r2SCAN+rVV10 predicts that the (0001) surface plane of rhombohedral Ca3Pd2 (R-3, #148) has a surface energy per unit area of 0.83 J m⁻².

DFT (r2SCAN) gives the (10-10) surface plane of trigonal Ti3NbMn6Al2 (P3m1, #156) a surface energy per unit area of 2.14 J m⁻².

r2SCAN+rVV10 predicts that the (101) surface plane of orthorhombic Y3NiGe2 (Pnma, #62) has a surface energy per unit area of 1.23 J m⁻².

DFT (r2SCAN) predicts that the (110) surface of SiC (Pm-3n) has a surface energy per unit area of 1.52 J m⁻². Experimentally, SiC (phase not stated) has a mean surface energy of 2.8 J/m² (ceramic).

DFT (PBEsol) predicts that the (001) surface plane of monoclinic TiRuO4 (P21/c, #14) (4.9 Å thick layer) has a surface energy per unit area of 1.26 J m⁻².

DFT (LDA) predicts that the (101) surface plane of tetragonal Ru4NiAl5 (P4/mmm, #123) (11.7 Å thick layer) (remark: doubtful: it includes the strain energy of another functional's geometry) has a surface energy per unit area of 3.11 J m⁻².

DFT (PBEsol) predicts that the (01-12) surface plane of hR24-WB3 (R-3m, #166) has a surface energy per unit area of 3.15 J m⁻².

DFT (r2SCAN) gives the (20-21) surface plane of hexagonal SrLaNi8B2 (P6/mmm, #191) (NSP calculation) a surface energy per unit area of 1.76 J m⁻².

DFT (r2SCAN) gives the (411) surface plane of orthorhombic TiSnO4 (Pbca, #61) a surface energy per unit area of 1.24 J m⁻².

r2SCAN+U gives the (11-1) surface of Rb4Fe2O5 (C2/c) (ending in RbO over Rb) a surface energy per unit area of 0.29 J m⁻².

DFT (r2SCAN) gives the (112) surface plane of tetragonal Ta2Ir8Si (P4/mmm, #123) a surface energy per unit area of 2.87 J m⁻².

DFT (r2SCAN) predicts that the (510) surface plane of monoclinic Y4ZrIr2 (C2/c, #15) has a surface energy per unit area of 1.24 J m⁻².